formula, space group, case, functional, remark, result
CuIn2PS2, I-4m2, "V_In defect, in the growth regime where the defect forms most readily", r²SCAN with HSE06 band edges, further charges may be stable, formation energy at the VBM for charge state +1 2.67 eV; formation energy at the VBM for charge state -1 3.73 eV; formation energy at the VBM for charge state -2 4.48 eV; formation energy at the VBM for charge state -3 5.12 eV
Pd3P2S8, P-3m1, "Se_S defect, 6i site at (0.18, 0.82, 0.19), under the growth conditions most favorable for the defect", r²SCAN+rVV10 with HSE06 band edges, -, formation energy at the VBM for charge state 0 0.04 eV